Computed values

According to PBEsol+DMFT, AlCo6Rh (space group P-6m2, hexagonal) has a largest lasting moment of a d shell in the paramagnet of 0.606 μB, a largest instantaneous moment of a d shell of 1.568 μB and a mass enhancement of the quasiparticles of 1.923. According to r2SCAN, Co3YC (space group Pm-3m, cubic) has a states at the Fermi level per eV per atom of its element (Y 4d) of 0.19, a states at the Fermi level per eV per atom of its element (Co 3d) of 0.43 and a states at the Fermi level per eV per atom of its element (C 2p) of 0.29. At the PBEsol level, Y2S2Te (space group I4/mmm, tetragonal) (lattice fixed to that of Bi2S2Te) shows an onset of strong absorption (10 per μm) of 1.763 eV, a reflectance at 589 nm of 36.71 %, a refractive index at 589 nm of 3.965, an extinction coefficient at 589 nm of 0.639, a refractive index at 193 nm of 1.751 and an extinction coefficient at 193 nm of 1.719. According to r2SCAN, Li4TeO5 (space group P-1, triclinic) has an elastic constant (C24) of -25.8 GPa, an elastic constant (C25) of 16.5 GPa, an elastic constant (C26) of 13.1 GPa, an elastic constant (C34) of 12.5 GPa, an elastic constant (C35) of -16.6 GPa and an elastic constant (C36) of 15.7 GPa. According to r2SCAN+rVV10, C16H34Cu2N8O2PtS4 (space group P-1) has an effective density of valence states at 300 K of 4.2e+20 per cm³, a distance to the next valence band of its spin of 0.19 eV and a distance to the valence top of the other spin of 0.39 eV. At the r2SCAN+rVV10 level, Ga4CdSb4S (space group R3m, rhombohedral) shows a bulk modulus of 56 GPa. At the r2SCAN+rVV10 level, Mg5Te4S (space group I-4m2, tetragonal) shows a volume of 30.8 Å³ per atom. According to r2SCAN, the (112) surface of DyRhGa5 (space group P4/mmm) (remark: on (112), next to Dy and Ga) has an energy of H2O's fragments side by side in r2SCAN of -1.35 eV. According to r2SCAN, Ra2ScIrO6 (space group Fm-3m) has a Curie temperature of 267 K, a mean field temperature of 345 K, a Curie Weiss temperature of 345 K and a magnon bandwidth of 126 meV. At the PBEsol level, La2ScAlO6 (space group R-3) shows a highest zone-centre vibration of the computed cell of 720.0 cm⁻¹. According to r2SCAN, Ti3Rh4Au (space group R-3m) has an absorption of a small sphere in water (400 to 700 nm) of 7.6 μm²/μm³ and an absorption of a small sphere in water (700 to 1350 nm) of 4.1 μm²/μm³. According to HSE06, the V_C-As_Si associate in 4H-silicon carbide has a transition level above valence band (0/-1) of 2.40 eV and a transition level below conduction band (0/-1) of 0.74 eV.